With r²SCAN, we obtain for trigonal CSi5 [P3m1] a cell volume V (Z = 1) of 100.5 Å³.
With SevenNet-0 (machine-learned potential), we obtain for RuZnO4 [P2/c] a cell volume V of 132.2 Å³, a number of formula units Z of 2 and a volume per atom of 11.01 Å³.
With r2SCAN+rVV10, we obtain for tetragonal PdLiCs2Cl6 [P4/mmm] a cell volume V (20 atoms) of 515.8 Å³.
With GGA-PBE, we obtain for cubic GaW4S8 [F-43m] a cell volume V (Z = 4) of 940.6 Å³ and a volume per atom of 18.09 Å³.
Calculations on tetragonal TlNi2Se2 [I4/mmm] with GGA-PBEsol yield a cell volume V of 190.9 Å³, a number of atoms in the cell of 10 and a volume per atom of 19.09 Å³.
Calculations on cubic PbIrNb [F-43m] with HSE yield a cell volume V (12 atoms) of 245.0 Å³.
With PET-MAD-S 1.6 (machine-learned potential), we obtain for Hf2IrPtCu2Al2 [P-4m2] a cell volume V of 123.2 Å³, a number of formula units Z of 1 and a volume per atom of 15.40 Å³.
With r²SCAN, we obtain for monoclinic TiY2N2 [Cm] a cell volume V (160 atoms) of 2515 Å³ and a volume per atom of 15.72 Å³.
Calculations on CsCo3PtO8 [P63/mmc] with r²SCAN yield a cell volume V (Z = 2) of 413.9 Å³.
With r2SCAN+D3(BJ), we obtain for monoclinic Bi5SbTe4S5 [Cm] a cell volume V of 899.0 Å³, a number of formula units Z of 2 and a volume per atom of 29.97 Å³.
With PET-OMat-S (machine-learned potential), we obtain for orthorhombic GaFe2Mn4Ge [Pmmm] (remark: doubtful: it relaxed to a cell whose proportions differ from the given one's by over 8%) a cell volume V of 96.74 Å³ and a number of formula units Z of 1.
Calculations on Na2CdGe2Se6 [Cc] with BEEF-vdW yield a cell volume V (Z = 4) of 1290 Å³ and a volume per atom of 29.32 Å³.